| Crystal | Space group | Theory | Result |
|---|---|---|---|
| Al2B3 | R-3m, #166 | LDA | cell volume V (hexagonal axes) 272.7 Å³; number of formula units Z 6 |
| Zn2Hg3S5 | I-4m2, #119 | r²SCAN | cell volume V 465.6 Å³; number of formula units Z 2 |
| CaSc2O | R-3m | r²SCAN | cell volume V (hexagonal axes, 12 atoms) 242.0 Å³ |
| Co2SSe | I-42d, #122 | AM05 | cell volume V 254.4 Å³; number of formula units Z 4 |